Calculated properties

r2SCAN run on Er₃Rh₃Ga₈ [Immm] finished: average net Bader charge per Er atom = 1.61 e, average net Bader charge per Rh atom = -0.98 e, average net Bader charge per Ga atom = -0.24 e
r2SCAN run on LiAl₃SiAs₂ [P3m1], temperature: 300, carriers: holes, doping: 19 finished: second-best-axis μp at 300 K computed with AMSET = 329 cm²/(V s), polar optical phonon (POP) fraction of intrinsic hole scattering at 300 K = 78 %, polar optical phonon scattering rate of holes in the pure crystal at 300 K = 13.6 per ps, hole drift mobility μ computed using AMSET at a carrier density of 10¹⁹ cm⁻³ and 300 K = 113 cm²/(V s), AMSET electrical conductivity at 300 K for a hole concentration of 10¹⁹ cm⁻³ = 181 S/cm, peak thermoelectric power factor (PF) for holes along the most favorable axis calculated with AMSET at 300 K = 43.3 μW/(cm K²)
a dielectric-dependent hybrid with spin–orbit coupling run on PbTiO₃/KTaO₃ heterojunction on a (001) PbTiO₃ substrate finished: valence band offset of PbTiO₃ with respect to KTaO₃ = 1.245 eV, theoretical band gap of PbTiO₃ = 2.467 eV, theoretical band gap of KTaO₃ = 3.826 eV
r2SCAN run on Nb₃Rh₂Ir [P4/mmm] finished: 4d-projected local density of states at the Fermi level per eV per niobium atom = 0.96, 4d-projected local density of states at the Fermi level per eV per rhodium atom = 0.44, 5d-projected local density of states at the Fermi level per eV per iridium atom = 0.40
r2SCAN+rVV10 run on Mg2SeS3 [P21] finished: volume per atom = 19.6 Å^3/atom
r2SCAN run on PdPt₅ [Cmmm] finished: D(EF) = 1.18 per eV per atom
r2SCAN run on Nb₄SiBi₂ [I4/mcm] finished: length of lattice vector a = 10.65 angstrom, unit-cell edge length c = 4.934 angstrom, density = 9.704 g/cm^3, average nearest-neighbor distance = 2.685 angstrom, shortest interatomic distance = 2.467 angstrom
r2SCAN run on Ce2AcNpO8 [Pmmm] finished: energy above hull (E_hull) = 51 meV/atom, E_coh = 6.82 eV atom⁻¹, density = 8.58 g/cm^3, E_form (SOC) = -3.615 eV atom⁻¹
rVV10 run on PdV₂Te₆ [C2/m] finished: bulk modulus = 31 GPa
r2SCAN+rVV10 run on BaSr₂Al₂Sb₄ [C2/m] finished: ΔEf = -0.83 eV atom⁻¹
r2SCAN run on Hf₂WSi₆ [C222] finished: volume per atom = 15.0 Å^3/atom
r2SCAN with spin–orbit coupling run on CuCoSnS₄ [Imma] (remark: The undoped crystal's own electrons and holes change the coefficient by 10 μV/K or more up to 10¹⁹ per cm³ at 600 K and up to 10²⁰ at 900 K, and the second set's often at heavier doping and lower temperature too. Those values, of which some even have their sign reversed, hang on the gap, and on giving electrons and holes the same relaxation time. r2SCAN usually makes a gap too narrow) finished: intrinsic conductivity per unit relaxation time (σ/τ) at T = 300 K = 9.7e-05 ×10¹⁸ per Ω m s, intrinsic conductivity per unit relaxation time (σ/τ) at T = 600 K = 0.068 ×10¹⁸ per Ω m s, intrinsic conductivity per unit relaxation time (σ/τ) at T = 900 K = 0.77 ×10¹⁸ per Ω m s
r2SCAN+rVV10 run on SrGaP [Pnma], (110) facet, film thickness 7.7 Å finished: workfunction = 3.13 eV
r2SCAN+U run on Sr2YCu2CoO7 [Fmmm] finished: net magnetic moment μ = 0.31 μB/atom
HSE06 run on alpha-trigermanium tetranitride, nickel at the germanium position (Ni_Ge), 6c site (0.08, 0.51, 0) finished: (0/−1) level relative to the valence band maximum = 0.73 eV, (0/−1) level's depth below the conduction band minimum = 3.07 eV, (−1/−2) level relative to the valence band maximum = 2.65 eV, (−1/−2) level's depth below the conduction band minimum = 1.14 eV
r2SCAN run on La₂IrGa₃ [Fmmm] finished: plasma frequency = 2.61 eV, Fermi-surface rms average of vF = 3.13 ×10⁵ m/s, product of resistivity and mean free path = 26.4 ×10⁻¹⁶ Ω m², lowest free-carrier plasma energy = 2.02 eV, plasma frequency along the direction where it is highest = 2.94 eV, ρλ along the most favorable axis = 20.1 ×10⁻¹⁶ Ω m²